Calculated properties

r2SCAN predicts that ScCuS₂ (No. 156) has a gap slope with pressure of -15.1 meV/GPa, a calculated gap slope with log volume of 1.37 eV, a calculated least direct gap slope with log volume of -0.25 eV and a hydrostatic bulk modulus of 91.0 GPa.

r²SCAN with HSE06 band edges gives Ga_Cu in GaHg₂CuS₄ (No. 82) (at the defect's most favorable μ limit) (remark: further charges may be stable) a formation energy with Fermi level at valence band top (charge +2) of -1.06 eV, a formation energy with Fermi level at valence band top (charge +1) of -0.10 eV and a formation energy with Fermi level at valence band top (charge 0) of 0.87 eV.

PBEsol gives Sr₂BaO₃ (No. 71) a volume of 19.1 Å³/atom.

r2SCAN predicts that Ba4Au2N (P21/m) has a plasma frequency of 1.91 eV, a rms Fermi velocity of 2.98 ×10⁵ m/s, a resistivity times mean free path of 43.3 ×10⁻¹⁶ Ω m², a lowest plasma frequency of 1.32 eV, a highest plasma frequency of 2.34 eV and a resistivity times mean free path along best axis of 27.3 ×10⁻¹⁶ Ω m².

r²SCAN+rVV10 shifted to the HSE06 gap predicts that MgBaS₂ (No. 129) has an onset of direct absorption at 1 per μm of 3.97 eV, a calculated onset above band gap of 1.01 eV, an onset of direct absorption at 10 per μm of 4.65 eV, a direct absorption at 589 nm of 0.00 per μm and an efficiency of an ideal solar cell 0.5 μm thick by direct absorption of 0.1 %.

r²SCAN+SOC predicts that chalcopyrite cadmium tin arsenide (remark: The undoped crystal's own electrons and holes change the coefficient by 10 μV/K or more up to 10¹⁹ per cm³ at 300 K, up to 10¹⁹ at 600 K and up to 10²⁰ at 900 K, and the second set's often at heavier doping and lower temperature too. Those values, of which some even have their sign reversed, hang on the gap, and on giving electrons and holes the same relaxation time. r2SCAN usually makes a gap too narrow. HSE06 gives these bands a gap of 0.25 eV) has a undoped conductivity over relaxation time (a, 300 K) of 0.28 ×10¹⁸ per Ω m s, a undoped conductivity over relaxation time (a, 600 K) of 0.94 ×10¹⁸ per Ω m s, a undoped conductivity over relaxation time (a, 900 K) of 1.9 ×10¹⁸ per Ω m s, a undoped conductivity over relaxation time (c, 300 K) of 0.45 ×10¹⁸ per Ω m s, a undoped conductivity over relaxation time (c, 600 K) of 1.2 ×10¹⁸ per Ω m s and a undoped conductivity over relaxation time (c, 900 K) of 2.3 ×10¹⁸ per Ω m s.

r²SCAN+rVV10 predicts that the YOBr/ZrNBr vdW heterojunction has a binding energy of 11.8 meV/Å², a spacing of 3.52 Å and an interface dipole of 0.0284 eV.

r2SCAN gives InPd₂Gd₂ (No. 127) a log moment slope with log volume of 0.03 and a hydrostatic bulk modulus of 89.0 GPa.

r²SCAN with HSE06 band edges gives V_Sn in kesterite copper zinc tin sulfide (at the defect's most favorable μ limit) a formation energy with Fermi level at valence band top (charge +2) of 2.99 eV, a formation energy with Fermi level at valence band top (charge +1) of 3.16 eV, a formation energy with Fermi level at valence band top (charge -1) of 4.41 eV and a formation energy with Fermi level at valence band top (charge -3) of 6.52 eV.

r²SCAN+SOC gives positive charge carriers (holes) in Ge₂S₃ (No. 62) (remark: The undoped crystal's own electrons and holes change the coefficient by 10 μV/K or more up to 10¹⁹ per cm³ at 600 K and up to 10¹⁹ at 900 K, and the second set's often at heavier doping and lower temperature too. Those values, of which some even have their sign reversed, hang on the gap, and on giving electrons and holes the same relaxation time. r2SCAN usually makes a gap too narrow. HSE06 gives these bands a gap of 0.99 eV) a Seebeck coefficient at 900 K (doping 1e+18 per cm³) of -70 μV/K, a Seebeck coefficient at 900 K (doping 1e+19 per cm³) of 120 μV/K, a Seebeck coefficient at 900 K (doping 1e+20 per cm³) of 255 μV/K and a Seebeck coefficient at 900 K (doping 1e+21 per cm³) of 90 μV/K.

r²SCAN+SOC gives n-type conduction in K₃Ta₃O₁₂B₂ (No. 189) a highest power factor over relaxation time (300 K) of 4.8 ×10¹⁰ W/(m K² s), a highest power factor over relaxation time (600 K) of 14 ×10¹⁰ W/(m K² s) and a highest power factor over relaxation time (900 K) of 27 ×10¹⁰ W/(m K² s).

r²SCAN+SOC predicts that n-type conduction in Zn₂CdO₃ (No. 9) (remark: The undoped crystal's own electrons and holes change the coefficient by 10 μV/K or more up to 10¹⁸ per cm³ at 900 K, and the second set's often at heavier doping and lower temperature too. Those values hang on the gap, and on giving electrons and holes the same relaxation time. r2SCAN usually makes a gap too narrow. HSE06 gives these bands a gap of 1.72 eV) has a highest power factor over relaxation time (300 K) of 1.3 ×10¹⁰ W/(m K² s), a highest power factor over relaxation time (600 K) of 3.8 ×10¹⁰ W/(m K² s) and a highest power factor over relaxation time (900 K) of 7.1 ×10¹⁰ W/(m K² s).